Computed values

compound	symmetry	system	theory	remark	result
Ta2O3(TeO3)2	P2_1/c, #14	titanium replacing tantalum, reduced coordinates (0.37, 0.0, 0.6), position 4e	r²SCAN with HSE06 band edges	-	acceptor ionization energy (0/-) 1.05 eV; Ec − ε(0/-) 3.63 eV; ε(-/2-) − Ev 4.46 eV; Ec − ε(-/2-) 0.22 eV
LaYZn2As2O2	P4mm	Mg on Y's site	HSE	-	acceptor ionization energy (0/-) 0.01 eV; Ec − ε(0/-) 1.56 eV
hafnon (HfSiO4)	-	phosphorus replacing silicon adjacent to aluminum replacing silicon	r²SCAN	Al_Si–P_Si(-2) has rearranged away from the named sites	ε(0/2-) − Ev 5.10 eV
CaGeO3	P-1, #2	native oxygen interstitial	r²SCAN with HSE06 band edges	-	ε(+/0) − Ev 1.28 eV; donor ionization energy (+/0) 3.95 eV; ε(0/2-) − Ev 2.77 eV; Ec − ε(0/2-) 2.46 eV
beta-Si3N4	P6_3/m, #176	carbon replacing silicon	r²SCAN	C_Si(-4) can rearrange into a lower defect; some electrons of C_Si(-4) may be the host's own; C_Si(-4) may not be converged	ε(2-/4-) − Ev 4.72 eV
rhombohedral GeTe	-	copper interstitial	DD-RSH-CAM	-	ε(+/0) − Ev 0.56 eV; donor ionization energy (+/0) 0.00 eV
Ag2GeS3	Cmc21	Ge on S's site, site 4a at 0 0.36 0.83	HSE	further charges may be stable	acceptor ionization energy (0/-) 1.09 eV; Ec − ε(0/-) 0.54 eV
stannite Ag2CdSnS4	-	vacant tin site	r²SCAN+rVV10 with HSE06 band edges	further charges may be stable	ε(2+/0) − Ev 0.67 eV; Ec − ε(2+/0) 0.65 eV
PtF4	Fdd2, #43	vacant fluorine site, site 16b, x/a = 0.12, y/b = 0.09, z/c = 0.78	DD-RSH-CAM	-	ε(+/0) − Ev 0.71 eV; donor ionization energy (+/0) 5.32 eV; acceptor ionization energy (0/-) 4.94 eV; Ec − ε(0/-) 1.09 eV
BaTe4O9	C2/c, #15	fluorine replacing oxygen, frac. coords [0.01, 0.5, 0.06], Wyckoff symbol 8f	r²SCAN with HSE06 band edges	further charges may be stable	ε(+/-) − Ev 2.67 eV; Ec − ε(+/-) 1.63 eV
wurtzite GaN	P63mc	S on N's site next to a vacancy of Ga	HSE	S_N–v_Ga can rearrange into a lower defect	ε(+/0) − Ev 1.12 eV; donor ionization energy (+/0) 2.07 eV; acceptor ionization energy (0/-) 1.51 eV; Ec − ε(0/-) 1.69 eV; ε(-/2-) − Ev 1.89 eV; Ec − ε(-/2-) 1.31 eV
AlN	-	silicon replacing aluminum	PBE0	-	ε(+/-) − Ev 5.92 eV